Computed values

| crystal | symmetry | functional | result |
|---|---|---|---|
| PtAg6Au | P4/mmm | r2SCAN | unscreened Drude plasma frequency ħω_p 6.72 eV; lowest of the three principal unscreened plasma energies 6.65 eV; localised surface plasmon Q factor (−ε1/ε2) for 633 nm light 1.5; solar absorptance of an opaque sample 23 %; visible light transmittance of a 10 nm film 42 %; width of the energy range where the principal components of Re ε differ in sign 0.00 eV |
| V4CH3 | R-3m | r2SCAN | unscreened Drude plasma frequency ħω_p 3.23 eV; lowest of the three principal unscreened plasma energies 2.62 eV; lowest volume plasmon energy Ep 13.21 eV; localised surface plasmon Q factor (−ε1/ε2) for 633 nm light 0.12; solar absorptance of an opaque sample 38 %; visible light transmittance of a 10 nm film 21 % |
| LaCu4Al6 | P-6m2 | r2SCAN | unscreened Drude plasma frequency ħω_p 4.39 eV; lowest of the three principal unscreened plasma energies 3.79 eV; lowest volume plasmon energy Ep 15.13 eV; localised surface plasmon Q factor (−ε1/ε2) for 633 nm light 0.30; solar absorptance of an opaque sample 34 %; visible light transmittance of a 10 nm film 15 % |
| Ni₂Ir | #63 | r2SCAN | unscreened Drude plasma frequency ħω_p 5.12 eV; lowest of the three principal unscreened plasma energies 3.88 eV; localised surface plasmon Q factor (−ε1/ε2) for 633 nm light 0.54; solar absorptance of an opaque sample 27 %; visible light transmittance of a 10 nm film 13 %; ⟨ε2^inter⟩ (800–2500 nm) 72 |
| Y₃Sn₄ | #63 | r2SCAN | unscreened Drude plasma frequency ħω_p 2.90 eV; lowest of the three principal unscreened plasma energies 2.48 eV; lowest volume plasmon energy Ep 13.75 eV; solar absorptance of an opaque sample 46 %; visible light transmittance of a 10 nm film 25 %; width of the energy range where the principal components of Re ε differ in sign 0.00 eV |
| Ta₆ReTc | #139 | r2SCAN | unscreened Drude plasma frequency ħω_p 6.58 eV; lowest of the three principal unscreened plasma energies 5.64 eV; lowest volume plasmon energy Ep 23.38 eV; localised surface plasmon Q factor (−ε1/ε2) for 633 nm light 0.09; solar absorptance of an opaque sample 39 %; visible light transmittance of a 10 nm film 23 % |
| Y₂MgIn | #123 | r2SCAN | unscreened Drude plasma frequency ħω_p 3.15 eV; lowest of the three principal unscreened plasma energies 2.40 eV; lowest volume plasmon energy Ep 11.99 eV; localised surface plasmon Q factor (−ε1/ε2) for 633 nm light 0.09; solar absorptance of an opaque sample 45 %; visible light transmittance of a 10 nm film 25 % |
| RuRh₄ | #87 | r2SCAN | unscreened Drude plasma frequency ħω_p 8.26 eV; lowest of the three principal unscreened plasma energies 8.14 eV; lowest volume plasmon energy Ep 9.34 eV; localised surface plasmon Q factor (−ε1/ε2) for 633 nm light 1.0; solar absorptance of an opaque sample 17 %; visible light transmittance of a 10 nm film 8 % |